DFT results

Calculations on a zinc divacancy (V_Zn–V_Zn) in indium gallium zinc oxide InGaZnO₄ in P2/m (atomically ordered alloy) with HSE06 (remark: v_Zn–v_Zn can rearrange into a lower defect) yield a binding energy (positive if they attract) (v_Zn(-2) + v_Zn(-1) → v_Zn–v_Zn(-3)) of -0.13 eV.
With PBE0, we obtain for Si on Al's site next to interstitial N in wurtzite AlN in P63mc a binding energy (positive if they attract) (Si_Al(+1) + N_i(+1) → Si_Al–N_i(+2)) of -0.65 eV, a binding energy (positive if they attract) (Si_Al(+1) + N_i(0) → Si_Al–N_i(+1)) of 0.27 eV and a binding energy (positive if they attract) (Si_Al(+1) + N_i(-1) → Si_Al–N_i(0)) of 1.24 eV.
With r2SCAN, we obtain for Mo replacing In neighboring Al replacing In (Mo_In–Al_In) in cubic In₂O₃ a binding energy (positive if they attract) (Al_In(0) + Mo_In(+3) → Al_In–Mo_In(+3)) of 0.15 eV, a binding energy (positive if they attract) (Al_In(0) + Mo_In(+2) → Al_In–Mo_In(+2)) of 0.08 eV and a binding energy (positive if they attract) (Al_In(0) + Mo_In(+1) → Al_In–Mo_In(+1)) of -0.01 eV.
Calculations on the Ni interstitial neighboring Al on a lattice site (Niᵢ–Al_Si) in Si with r2SCAN yield a binding energy (positive if they attract) (Al_Si(-1) + Ni_i(0) → Al_Si–Ni_i(-1)) of 0.11 eV.
With HSE06, we obtain for Cl on C's site next to interstitial C in 4H-SiC in P63mc (remark: Cl_C–C_i(+1) has rearranged away from the named sites) a binding energy (positive if they attract) (Fermi level at the valence band's top) of -2.34 eV and a binding energy (positive if they attract) (Fermi level at mid-gap) of 3.35 eV.
With HSE06, we obtain for a Ga monovacancy neighboring Sn replacing Ga (V_Ga–Sn_Ga) in β-Ga₂O₃ (remark: Sn_Ga–v_Ga(+2) can rearrange into a lower defect; the host may rearrange around Sn_Ga–v_Ga(+2); Sn_Ga–v_Ga can rearrange into a lower defect; v_Ga(+2) can rearrange into a lower defect; the host may rearrange around v_Ga(+2); v_Ga can rearrange into a lower defect) a binding energy (positive if they attract) (Fermi level at the host's own trapped hole's level) of 0.21 eV.
With r2SCAN, we obtain for an As monovacancy neighboring Te replacing As (V_As–Te_As) in gallium arsenide GaAs (remark: Te_As–v_As can rearrange into a lower defect; v_As can rearrange into a lower defect) a binding energy (positive if they attract) (Te_As(+1) + v_As(+1) → Te_As–v_As(+2)) of 0.10 eV.
Calculations on Li replacing Ga neighboring In replacing Ga (Li_Ga–In_Ga) in gallium nitride GaN with HSE06 yield a binding energy (positive if they attract) (In_Ga(0) + Li_Ga(+1) → In_Ga–Li_Ga(+1)) of 0.06 eV, a binding energy (positive if they attract) (In_Ga(0) + Li_Ga(0) → In_Ga–Li_Ga(0)) of 0.03 eV, a binding energy (positive if they attract) (In_Ga(0) + Li_Ga(-1) → In_Ga–Li_Ga(-1)) of 0.02 eV and a binding energy (positive if they attract) (In_Ga(0) + Li_Ga(-2) → In_Ga–Li_Ga(-2)) of 0.01 eV.